{"compound": "AgCuSe", "space_group": "P2₁2₁2₁", "method": "r²SCAN+rVV10", "unit-cell volume (12 atoms) [Å³]": 223.1}
{"compound": "Cs2AgCuO2", "space_group": "Fmmm", "method": "r²SCAN", "volume of the unit cell (48 atoms) [Å³]": 1238}
{"compound": "Ni3Al4Si3", "space_group": "Im-3m", "method": "r²SCAN", "volume of the conventional unit cell (Z = 4) [Å³]": 552.0, "volume per atom [Å³]": 13.80}
{"compound": "ilmenite-type MgGeO3", "space_group": "R-3", "method": "PET-OMAD-S (machine-learned potential)", "cell volume V (hexagonal axes, Z = 6) [Å³]": 293.7, "volume per atom [Å³]": 9.791}
{"compound": "NaLi₂CuZrSe₄", "space_group": "P4̄2m", "method": "PET-OMat-S (machine-learned potential)", "unit cell volume (Z = 1) [Å³]": 240.4}
{"compound": "rock-salt LaTe", "method": "r²SCAN", "volume of the conventional unit cell [Å³]": 273.9, "number of formula units Z": 4}
{"compound": "SrZnIn₂Sn", "space_group": "I4mm", "method": "r²SCAN", "unit cell volume [Å³]": 266.0, "number of atoms in the cell": 10}
{"compound": "Sc₆ZnTe₂", "space_group": "P6̄2m", "method": "r²SCAN", "unit cell volume [Å³]": 200.7, "number of atoms in the cell": 9, "volume per atom [Å³]": 22.30}
{"compound": "VW₄Mo", "space_group": "C2/m", "method": "r²SCAN", "volume of the unit cell [Å³]": 184.7, "number of formula units Z": 2}
{"compound": "LiGaSSe", "space_group": "I2₁2₁2₁", "method": "SevenNet-0 (machine-learned potential)", "unit cell volume (Z = 4) [Å³]": 356.3, "volume per atom [Å³]": 22.27}
{"compound": "NbMoF₆", "space_group": "P4/mmm", "method": "r²SCAN", "cell volume (Z = 1) [Å³]": 137.7}
{"compound": "NiP₂Se₇", "space_group": "C2/m", "method": "r²SCAN+rVV10", "volume of the unit cell [Å³]": 1985, "number of atoms in the cell": 80}